Calculated properties

Q: What does r²SCAN+rVV10 give for KCuPaSe3 (Cmcm)?
A: The quadrupole coupling size (Cu) is 1.55 MHz and the highest NQR line (Cu) is 0.887 MHz.

Task: estimate the PET-OMat-S (machine-learned potential) result for CoNi5 (P4/mmm).
Answer: shear modulus (Hill average) 95.17 GPa, Young's modulus (Hill average) 246.5 GPa, elastic constant C11 361.1 GPa, elastic constant C12 84.66 GPa, elastic constant C13 158.6 GPa and elastic constant C33 279.4 GPa

Task: estimate the HISS+SOC result for ordered In0.5Ga0.25Al0.25P (Amm2).
Answer: calculated band gap 2.29 eV
As measured, In0.5Ga0.25Al0.25P (alloy, F-43m) has a band gap of 2.25 eV (disordered alloy, at direct-indirect crossover composition).

Task: estimate the r²SCAN with HSE06 band edges result for Y vacancy in YWN3 (C2/c) (site 4e at 0 0.71 0.25) (remark: further charges may be stable).
Answer: transition level above valence band (+1/-3) 1.30 eV and transition level below conduction band (+1/-3) 2.07 eV